| Crystal | Symmetry | Case | Functional | Remark | E_f [eV per atom] |
|---|---|---|---|---|---|
| Y1.792Lu0.208O3 | Ia-3, No. 206 | random alloy | r2SCAN | - | -3.9 |
| Nb3TaAs2N2 | Cm, No. 8 | - | r2SCAN | - | -0.8 |
| scheelite hafnium germanate | - | - | r2SCAN+rVV10 | - | -2.9 |
| Hg2CdSe3 | F222, No. 22 | - | PET-OMAD-S (machine-learned potential) | doubtful: it relaxed to a cell whose proportions differ from the given one's by over 8% | -0.1 |
| CsGd3Cu2O6 | R-3m | - | r2SCAN+U+rVV10 | - | -2.7 |
| Mo2CaSrO8 | I-4m2, No. 119 | - | r2SCAN | - | -2.7 |
| Cs3In3Sb2 | R-3m | - | HSE06 | doubtful: it includes the strain energy of another functional's geometry | -0.1 |
| Pt4Pd4MgCd | C2/m | - | optB88-vdW | doubtful: it includes the strain energy of another functional's geometry | -0.3 |
| FeTaTi2 | P4/mmm, No. 123 | - | optB86b-vdW | doubtful: it includes the strain energy of another functional's geometry | -0.2 |
| ZnNi3Ag2 | P4/mmm, No. 123 | - | HSE06 | doubtful: it relaxed to a cell whose proportions differ from the given one's by over 8% | 0.2 |
| Re3ON | P-3m1 | - | r2SCAN | - | -0.5 |
| Mg3HgTeSe3 | R3m, No. 160 | - | PBEsol | - | -0.9 |